1. Tl2HgSiTe4 [I-42m]: derived from perturbation theory for the dielectric response (r2SCAN) refractive index for light polarised along the slowest principal axis 3.60, ⟨Z*⟩(Tl) 2.49 e
2. NbCl5 [I4/m]: derived from perturbation theory for the dielectric response (r2SCAN) refractive index for light polarised along the slowest principal axis 2.14, largest principal value of Z*(Nb) 7.78 e
3. Rb₂NiP₂ [Cmcm, No. 63]: derived from perturbation theory for the dielectric response (r2SCAN) refractive index for light polarised along the slowest principal axis 3.11, ⟨Z*⟩(Ni) -0.62 e
4. PdGeS [Pca2₁, No. 29]: derived from perturbation theory for the dielectric response (r2SCAN) refractive index for light polarised along the slowest principal axis 4.76, ⟨Z*⟩(Pd) -1.80 e